AM05 predicts that InNa2H5 in P4/mmm has a unit-cell volume of 119.7 Å³, a number of atoms in the cell of 8 and a volume per atom of 14.97 Å³.

LDA gives indium monotelluride (InTe) in P6_3/mmc a unit-cell volume of 271.5 Å³, a number of formula units Z of 4 and a volume per atom of 33.93 Å³.

r2SCAN predicts that ThNaTeF3 in P3m1 has a unit-cell volume (Z = 1) of 112.9 Å³ and a volume per atom of 18.82 Å³.

r2SCAN gives Ac4O4BrCl3 in I4mm a unit-cell volume of 529.6 Å³, a number of formula units Z of 2 and a volume per atom of 22.07 Å³.

r²SCANh gives W8RuMg23O48 in P1 a unit-cell volume of 811.2 Å³, a number of atoms in the cell of 80 and a volume per atom of 10.14 Å³.

HSE06 gives Fe4PbO7 in P2_1/m a unit-cell volume of 312.7 Å³, a number of atoms in the cell of 24 and a volume per atom of 13.03 Å³.

r2SCAN gives Pd2AgSn in Fm-3m a unit-cell volume (Z = 4) of 267.4 Å³.

r2SCAN predicts that NiMnAsP in P3m1 has a unit-cell volume of 56.36 Å³ and a number of atoms in the cell of 4.

r2SCAN predicts that Bi2Au3Rb3 in R-3m has a unit-cell volume (hexagonal axes) of 829.4 Å³, a number of formula units Z of 3 and a volume per atom of 34.56 Å³.

HSE06 gives Ti3CoIr2Al6 in Cmmm a unit-cell volume (24 atoms) of 346.2 Å³ and a volume per atom of 14.43 Å³.

rigid-ion Morse (force field) gives SnO2 in Fddd a unit-cell volume (Z = 16) of 1159 Å³ and a volume per atom of 24.14 Å³.

Stillinger-Weber (force field) predicts that HgZnCd3SeTe4 in Pm has a unit-cell volume of 628.8 Å³ and a number of formula units Z of 2.

r2SCAN gives HgZrSe2 in R-3m a unit-cell volume (hexagonal axes, Z = 3) of 341.4 Å³.

r²SCAN+U predicts that Na4Mn3Si2O9 in P-62m has a unit-cell volume of 264.6 Å³ and a number of formula units Z of 1.

LDA gives SnSi2O6 in C2 a unit-cell volume of 241.8 Å³, a number of formula units Z of 2 and a volume per atom of 13.43 Å³.

PBEsol predicts that Rh5NiTiHf in P4/mmm has a unit-cell volume (Z = 1) of 110.8 Å³ and a volume per atom of 13.85 Å³.